Task: estimate the r2SCAN+U and HSE06 result for Y3CrO6 in R-3.
Answer: electronic part of the relative permittivity (ε_el) 3.83, ionic dielectric constant 7.92, index of refraction 1.96, double refraction 0.034, reflectivity below the band gap 0.105 and clamped-ion polarisability 15.6 Å³ per formula unit

Q: What does r2SCAN meta-GGA give for Li2PaO3 in Cmmm?
A: The electron effective mass along b is 0.50 m_0, the c-axis electron effective mass is 0.70 m_0 and the m_e* along a is 0.78 m_0.

Task: estimate the r2SCAN meta-GGA result for stannite Cu2CdGeS4.
Answer: magnitude of the S quadrupole coupling constant 20.1 MHz and highest NQR transition frequency for S 10.1 MHz

Task: estimate the HSE06 hybrid DFT result for Zr4PdZn in P4/mmm.
Answer: DOS near E_F (about ±0.2 eV) 0.523 states/eV per atom, Hill shear modulus 50.81 GPa, Hill-averaged Young's modulus 132.6 GPa, elastic stiffness c11 192.2 GPa, elastic stiffness c12 65.64 GPa and elastic stiffness c13 96.36 GPa

In experiments on unstrained AlAs (cubic, F-43m), the density is 3.76 g/cm³ (300 K). In experiments on unstrained AlAs (zincblende, F-43m), a = 5.661 Å (298 K).
Q: What does r2SCAN meta-GGA give for zinc-blende AlAs (+0.5% biaxial strain in the (111) plane)?
A: The cell parameter a is 5.691 Å, the D_calc is 3.672 g/cc, the mean distance to the closest neighbouring atom is 2.459 Å, the minimum first-shell distance around Al is 2.459 Å, the longest Al bond length in the first coordination shell is 2.466 Å and the strain perpendicular to the (111) plane is -0.237 %.

Q: What does r2SCAN+U+rVV10 give for RbTlV2Cl8 in R-3?
A: The volume per atom is 29.6 A^3/atom.

Task: estimate the r2SCAN meta-GGA result for CeNi2As2 in I4/mmm.
Answer: relative change in magnetic moment per unit volumetric strain, (dM/M)/(dV/V) 1.06 and bulk modulus (K) 108 GPa

Q: What does r2SCAN+rVV10 give for amorphous (Hf0.46Zr0.35Si0.19)O2 (remark: a learned potential made the glass)?
A: The material density is 6.798 g/cc, the Young modulus is 140.272 GPa, the average coordination number of the cations is 6.035, the bond length averaged over all bonds is 2.059 Å and the ΔE_form is -3.538 eV per atom.

Task: estimate the HSE06 + spin-orbit coupling result for MgAgAs-type YAuPb.
Answer: electrical conductivity per relaxation time σ/τ of the undoped material at 300 K 9.2 ×10¹⁸ per Ω m s, electrical conductivity per relaxation time σ/τ of the undoped material at 600 K 13 ×10¹⁸ per Ω m s and electrical conductivity per relaxation time σ/τ of the undoped material at 900 K 18 ×10¹⁸ per Ω m s

Task: estimate the GGA-PBEsol result for La4Pd2Zn3Ag3 in Fmm2 (remark: without LO-TO splitting).
Answer: maximum zone-center phonon frequency (no LO-TO splitting) 187 cm⁻¹

Q: What does r2SCAN meta-GGA give for Ba2SeH2 in P-3m1?
A: The volume per atom is 27.4 A^3/atom.

Q: What does r2SCAN+rVV10 give for K2SeI6 in I4/m?
A: The volume per atom is 38.6 A^3/atom.

Task: estimate the r2SCAN+rVV10 result for K3La2BiS6 in C2/m.
Answer: shear elastic modulus 25.5 GPa, Young modulus 64.0 GPa, Poisson ratio (ν) 0.25, D_calc 3.93 g/cc, bulk modulus (K) 42.6 GPa and A^U 0.67

Q: What does r2SCAN meta-GGA give for Ba2BiRhO6 in Fm-3m?
A: The absolute value of the spin moment μ_S at the Rh site (SOC included) is 0.92 μB and the total spin magnetization with SOC is 1.86 μB per formula unit.

Q: What does r2SCAN meta-GGA give for amorphous Al-Si-Ti-O (cation ratio Al:Si:Ti = 70:24:6) (remark: a learned potential made the glass)?
A: The calculated E_g (with band tails) is 3.365 eV.

Task: estimate the r2SCAN meta-GGA result for BaAuIn3 in I4mm (+2% biaxial strain in the (110) plane).
Answer: softest optical mode frequency at q = 0 (negative if unstable) 44.52 cm⁻¹